Formula, Space group, Case, Functional, Remark, Result
K₂VTe₃O₁₂, "R-3m, rhombohedral", -, r²SCAN, -, mh (∥ ab) 12 mₑ; hole eff. mass (c direction) 33 mₑ
YMnTe₃, "P2₁/m, monoclinic", -, r2SCAN+rVV10, -, main component Vzz of the EFG tensor at Y 3.25 ×10²¹ V/m²; yttrium electric field gradient (EFG) asymmetry parameter 0.73; main component Vzz of the EFG tensor at Mn -1.99 ×10²¹ V/m²; manganese electric field gradient (EFG) asymmetry parameter 0.10; magnitude of the Mn quadrupole coupling constant 15.9 MHz; highest-frequency Mn NQR line 4.75 MHz
Ba2GaGeAs, P21/m, -, r2SCAN+rVV10, -, B/G ratio 2.50; longitudinal speed of sound 2.87 km s⁻¹; shear-wave speed cs 1.47 km s⁻¹; Debye-averaged speed of sound 1.65 km s⁻¹; characteristic Debye temperature Θ 153 K; minimum phonon thermal conductivity 0.31 W m⁻¹ K⁻¹
Mg8Pt2Au, C2/m, -, r²SCAN, -, volume-normalized absorption cross section of a small nanosphere in water (400–700 nm) 20 μm²/μm³; volume-normalized absorption cross section of a small nanosphere in water (700–1350 nm) 3.2 μm²/μm³
C₇H₆NNaO₃S₂, "P2₁2₁2₁, orthorhombic", -, r2SCAN+rVV10, -, "hole effective mass along the b axis 6.7 mₑ; m*h,a 30 mₑ"
MoAs2, C2/m, started as C2, PET-OMAD-S (machine-learned potential), -, "Voigt–Reuss–Hill shear modulus 83.85 GPa; aggregate Young's modulus Y (VRH) 210.7 GPa; energy relative to the C2/m phase 0.00 meV/atom; Poisson's ratio (Voigt–Reuss–Hill average) 0.256; longitudinal acoustic velocity (polycrystalline average) 5.578 km s⁻¹; speed of sound (shear waves, polycrystal) 3.193 km s⁻¹"
BaLaSi₂, "Cmcm, orthorhombic", -, r²SCAN, -, calculated band-gap energy 0.0 eV
C₁₈H₂₈Cl₄N₄O₁₀S₂Zn, "P-1, triclinic", "(010) slab, top layer 2 H (out of 3 H), then H (out of 3 H) and H, from the bulk band edges", HSE, -, E_vac − E_CBM 2.0 eV
CaB2S4, Cccm, at 300 K, r²SCAN, -, third-order anharmonic force in classically sampled thermal configurations as a percent of the harmonic force 15; percentage contribution of four-phonon processes to the scattering of heat-carrying phonons 7; coherences' conductivity κC as a percentage of total lattice thermal conductivity 3
VSbO4, I41md, -, r²SCAN, -, magnitude of the Sb quadrupole coupling constant 66.9 MHz; highest-frequency Sb NQR line 18.6 MHz
NaCaScF₆, "P3, trigonal", -, r²SCAN, -, lowest ω_opt(Γ) (< 0 if imaginary) 61.63 1/cm; mean electronic dielectric constant ε∞ 2.426; directionally averaged long-wavelength refractive index 1.558; extraordinary minus ordinary refractive index 0.035
SnSi₅C₆, "Pmm2, orthorhombic", "substitutional gallium on the tin site, site fraction 1/6", LDA, doubtful: it includes the strain energy of another functional's geometry, ΔE_sub -0.5 eV
BaCrAsO6, P312, -, r2SCAN+U, -, separation of the two highest valence bands in the VBM spin channel 0.50 eV
K₃UPu₂S₆, "C2/m, monoclinic", -, r2SCAN+rVV10, -, depth of the opposite-spin VBM below the overall VBM 2.51 eV; opposite-spin CBM relative to the overall CBM 0.79 eV
CsCrVI₆, "P312, trigonal", -, r2SCAN+U+rVV10, -, ⟨q_Bader⟩(Cs) 0.85 e; ⟨q_Bader⟩(Cr) 1.27 e; ⟨q_Bader⟩(V) 1.24 e; ⟨q_Bader⟩(I) -0.56 e
Ta₂AlB₆, "P6/mmm, hexagonal", -, r²SCAN, -, ρλ along the worst axis 10.7 ×10⁻¹⁶ Ω m²